Calculated properties

| Compound | Symmetry | System | Method | Remark | co-adsorption energy of neighbouring CH<sub>4</sub> fragments from a machine-learning interatomic potential at its own optimised geometries [eV] |
|---|---|---|---|---|---|
| Cs2NiO2 | I4/mmm | (110) surface | PET-MAD, on structures that it relaxed and DFT didn't | on (110), C next to Ni, H to O | 0.11 |